Simulation summary

[DFT (PBE)] γ-TiCu in P4/nmm: total spin moment per formula unit = 0.00 μB
[DFT (PBEsol)] Fe4P in Pm-3m (remark: another spin order may be lower): total spin moment per formula unit = 7.98 μB
[revPBE] 2-MnP4: total spin moment per formula unit = 0.00 μB
[DFT (r2SCAN)] TiAs2O7 in C2/c: total spin moment per formula unit = 0.00 μB
[DFT (r2SCAN)] Fe3NiZnB4 in Imm2: total spin moment per formula unit = 5.60 μB
[DFT (r2SCAN)] SrLuNi2O5 in Pmma (remark: another spin order may be lower): total spin moment per formula unit = 2.98 μB
[r2SCAN+rVV10] NaBa2ThAs3 in Cc: total spin moment per formula unit = 0.00 μB
[r2SCAN+rVV10] Zn2MnNbO6 in P1 (remark: other calculations of this phase find no net moment): total spin moment per formula unit = 4.0 μB